Simulation summary

compound	symmetry	system	method	remark	result
Mg(SH)I	P63mc, no. 186	-	r²SCAN+rVV10	-	conduction-band density-of-states effective mass 0.99 m_e; effective density of states in the conduction band at 300 K 2.5e+19 cm⁻³; energy offset of the second conduction band from the first 0.24 eV; hole effective mass 1.6 m_e; m*_DOS,h 3.4 m_e; Nv at 300 K 1.6e+20 cm⁻³
Na2AgZrF8	Cmmm, no. 65	-	DFT (r2SCAN)	-	distance between the nearest zirconium and fluorine atoms 2.00 Å; distance between the nearest silver and fluorine atoms 2.01 Å; distance between the nearest sodium and fluorine atoms 2.26 Å
BaMg2Pb2	P4/nmm	holes	HSE06+SOC	-	S (300 K, doping 1e+21 cm⁻³) -45 μV K⁻¹
Y2Pd4Ga3Ge	P-4m2, no. 115	-	DFT (r2SCAN)	-	absorption cross section per unit volume of a small sphere in water from 400 to 700 nm 25 μm²/μm³; absorption cross section per unit volume of a small sphere in water from 700 to 1350 nm 4.7 μm²/μm³
Sr2ZrGeS5	Cmc21	-	DFT (r2SCAN)	-	size of the Ge NMR quadrupolar coupling CQ 24.6 MHz; Ge NQR frequency ν_NQR (highest line) 3.79 MHz
rhombohedral ZnPtF6(01-12)/tetragonal SnO2(100) junction	-	-	r²SCAN+rVV10 with HSE06 band edges	-	VBO (ZnPtF6 relative to SnO2) -0.309 eV; CBO (ZnPtF6 relative to SnO2) 1.11 eV
C6H12CaCoO12	C2/c, no. 15	-	r²SCAN+U+rVV10	-	calculated energy band gap 3.87 eV
SrPd2GaAs	P4/nmm, no. 129	-	DFT (r2SCAN)	-	ρλ along the worst axis 16.5 ×10⁻¹⁶ Ω m²
La3YIn4S12	Pm, no. 6	-	DFT (PBEsol)	-	static dielectric constant ε0 24.5
BaNdAuSe2S	Cmcm, no. 63	-	r²SCAN+rVV10	-	splitting of the top two valence bands 0.10 eV
Ba2TiGeO6	P4/mmm, no. 123	on the lattice of Ba2ZrGeO6	HSE12s	-	onset of the high-absorption region (α ≥ 10/μm) 4.260 eV; 589 nm reflectivity 14.79 %; refractive index n (λ = 589 nm) 2.249; Im(ñ) at 589 nm 0.000; refractive index n (λ = 193 nm) 1.727; Im(ñ) at 193 nm 0.770
YNiAu4	F-43m, no. 216	-	rSCAN	doubtful: it includes the strain energy of another functional's geometry	enthalpy of formation -0.21 eV/atom
Ag2InGaO4	P-3m1	-	DFT (PBEsol)	-	enthalpy of formation -1.17 eV/atom
I4/mcm SrS2(112) on Pnnm InS(010)	-	-	r²SCAN+rVV10	-	separation work 0.72 J/m2; minimum interfacial distance 2.55 Å; dipole-induced potential shift at the interface -1.99 eV
Re3HS4	C2/m, no. 12	-	DFT (r2SCAN)	-	convex hull distance ΔE_hull 0.0 meV per atom; E_coh 5.14 eV/atom; crystallographic density Dx 7.30 g cm⁻³; energy of formation including the spin-orbit interaction -0.508 eV/atom
C8H15NO6	P21, no. 4	-	r²SCAN+rVV10	-	conduction-band density-of-states effective mass 9.5 m_e; effective density of states in the conduction band at 300 K 7.3e+20 cm⁻³; energy offset of the second conduction band from the first 0.00 eV; hole effective mass 5.0 m_e; m*_DOS,h 11 m_e; Nv at 300 K 8.8e+20 cm⁻³
ZrGeO4	I41/a, no. 88	-	revPBE+D3	-	enthalpy of formation -2.51 eV/atom
Ru2NiSn	P4/mmm, no. 123	-	HISS	-	softest optical mode frequency at q = 0 (negative if unstable) 96.08 cm-1
Cs4KLiGa2F12	R-3m, no. 166	-	DFT (r2SCAN)	-	distance between the nearest gallium and fluorine atoms 1.88 Å; distance between the nearest lithium and fluorine atoms 2.02 Å; distance between the nearest potassium and fluorine atoms 2.55 Å; distance between the nearest cesium and fluorine atoms 3.14 Å
KTlMo2O8	P-3m1, no. 164	-	DFT (r2SCAN)	-	convex hull distance ΔE_hull 22 meV per atom; E_coh 4.95 eV/atom; crystallographic density Dx 4.23 g cm⁻³; energy of formation including the spin-orbit interaction -1.866 eV/atom
MnPd4Al	Cmmm, no. 65	-	DFT (r2SCAN)	-	Mn 3d PDOS per atom integrated over occupied states 5.4; EF-referenced center of mass of the occupied Mn 3d partial DOS -3.19 eV; Pd 4d PDOS per atom integrated over occupied states 9.4; EF-referenced center of mass of the occupied Pd 4d partial DOS -3.08 eV; Al 3p PDOS per atom integrated over occupied states 2.2; EF-referenced center of mass of the occupied Al 3p partial DOS -4.08 eV
Ti2Ni	I4/mmm, no. 139	-	DFT-LDA	-	density of states N(E) averaged over approximately EF ± 0.2 eV 0.734 states/eV per atom; average band velocity magnitude at EF 3.501 10⁵ m/s
Ag2InGe	P21/m	-	DFT (r2SCAN)	-	enthalpy of formation -0.01 eV/atom
AlB2-type NbB2	P6/mmm, no. 191	+3.6% shear strain between [11-20] and [0001]	DFT-LDA	without LO-TO splitting	highest optical phonon frequency at Γ 838 cm-1
CuSbO3F	P-1, no. 2	at 300 K	DFT (r2SCAN)	-	grain-interior phonon thermal conductivity parallel to a at 100 nm grain size 5.7 W m-1 K-1; lattice thermal conductivity κL of an individual 100 nm crystallite along the b axis 4.3 W m-1 K-1; single-grain lattice thermal conductivity κl (c axis, 100 nm grain) 5.4 W m-1 K-1
Fr4CoO4	C2/m, no. 12	-	r²SCAN+U+rVV10	-	average QTAIM atomic volume of Fr 36.2 Å3; average QTAIM atomic volume of Co 11.8 Å3; average QTAIM atomic volume of O 15.8 Å3
Ti4ZnCoN2	Amm2	-1.2% biaxial strain in the (010) plane	PET-OMat-S (machine-learned potential)	without LO-TO splitting	highest optical phonon frequency at Γ 600 cm-1
Y2RuZn4	P4/nmm, no. 129	-	DFT (r2SCAN)	metallic, and in good metals electrons carry most of the heat	B/G 1.82; longitudinal wave velocity 4.90 km s⁻¹; transverse speed of sound 2.76 km s⁻¹; mean sound velocity vm 3.07 km s⁻¹; ΘD 349 K; theoretical minimum κL 0.84 W m-1 K-1
ZrRhPdGa	I-4m2, no. 119	-	DFT (r2SCAN)	-	enthalpy of formation -0.83 eV/atom
VOBr	Pmmn, no. 59	-	r²SCAN+U+rVV10	-	C44 11.8 GPa; C55 15.4 GPa; C66 51.0 GPa
LaSnOS2	P4/nmm, no. 129	Sn-119 Moessbauer spectrometry	DFT (r2SCAN)	-	δIS (Sn, rel. to CaSnO3 or SnO2) 2.57 mm/s; electric quadrupole splitting at the tin nucleus 1.64 mm/s; principal EFG component Vzz at the Sn site -19.8 ×10²¹ V/m²; ηQ(Sn) 0.00
Zn2GeSiN4	P21	(100) surface, ending in ZnGeN over N, from the bulk band edges	DFT (r2SCAN)	-	surface electron affinity χ 3.08 eV